Computed values

TaCu2Al (P4/mmm)
functional: PBEsol
cell volume V (Z = 1): 54.42 Å³